Calculated properties

r²SCAN predicts that Ag₂Pt₂O₇ (silver platinum oxide) (space group Fd3̄m) has a reflectance at 450 nm of 20 %, a reflectance at 550 nm of 20 %, a reflectance at 633 nm of 36 % and a reflectance at 650 nm of 39 %. r²SCAN predicts that MgZnSbI (space group P3̄m1) has a bulk modulus B of 20 GPa. LDA predicts that AuIn₂ intermetallic (space group Fm3̄m) has a density of electronic states g(E) within roughly 0.2 eV on either side of the Fermi level of 0.335 states/eV per atom and a mean Fermi velocity ⟨vF⟩ of 11.69 10⁵ m/s. r²SCAN gives La₃Zn₃In₂ intermetallic (space group Cmcm) an elastic constant C11 of 91.8 GPa, an elastic constant C12 of 42.0 GPa, an elastic constant C13 of 30.8 GPa, an elastic constant C22 of 92.9 GPa, an elastic constant C23 of 28.7 GPa and an elastic constant C33 of 88.7 GPa. MVS gives La₂HfRh₄Ge₃ (lanthanum hafnium rhodium germanide) (space group P4̄m2) a density of electronic states g(E) within roughly 0.4 eV on either side of the Fermi level of 0.552 states/eV per atom. r²SCAN predicts that Hf₃Zr₅N₂ (hafnium zirconium nitride) (space group Ibam) has an average Bader charge of Hf of 0.40 e, an average Bader charge of Zr of 0.57 e and an average Bader charge of N of -2.01 e. r²SCAN predicts that ScAu8 (space group I4/mmm) has an imaginary part of the interband dielectric function at 0.5 eV of 140, an imaginary part of the interband dielectric function at 0.75 eV of 61, an imaginary part of the interband dielectric function at 1 eV of 35, an imaginary part of the interband dielectric function at 1.25 eV of 22, an imaginary part of the interband dielectric function at 1.5 eV of 16 and an imaginary part of the interband dielectric function at 2 eV of 8.6. r²SCAN gives In₂GaP₂Sb (space group I4̄m2) a mh* (harmonic average over directions) of 0.100 mₑ.